[DFT (r2SCAN)] Sc6Au5 (space group Immm), (015) surface: E_surf = 1.24 J m⁻²